Within DFT (r2SCAN), the H_i–Te_As pair in CuAu-type InGaAs2 (modeled as an ordered alloy) (remark: the host may rearrange around Te_As–H_i(0)) is found to have an ε(+2/0) − Ev of 0.08 eV.